DFT results

| compound | space group | functional | remark | magnetic moment [μB/formula unit] |
|---|---|---|---|---|
| Fe2PbO4 | P6322, No. 182 | r2SCAN+U | - | 0.00 |
| Fe9ScY2 | R-3m, No. 166 | r2SCAN | - | 19.54 |
| La2MgNiO6 | R-3 | r2SCAN+U+rVV10 | - | 0.00 |
| Fe2PdPt | C2/m, No. 12 | LAK | another spin order may be lower | 6.66 |
| WBa15P48 | P1, No. 1 | r2SCAN+rVV10 | - | 0.00 |
| VTiO4 | I-4m2, No. 119 | PBE | - | 0.99 |
| V2CO | R-3m, No. 166 | r2SCAN | - | 0.00 |
| perovskite KCuF3 | I4/mcm | r2SCAN | - | 0.00 |
| Ru10MnMo5B4 | P4/m, No. 83 | PBE | another spin order may be lower | 3.92 |
| MoNaF4 | I41md, No. 109 | r2SCAN | - | 0.00 |
| BiLaOS2 | C2/m, No. 12 | r2SCAN+D4 | - | 0.00 |
| Nb9Ti4 | I4/m, No. 87 | r2SCAN | the magnetic order is undecided | 1.55 |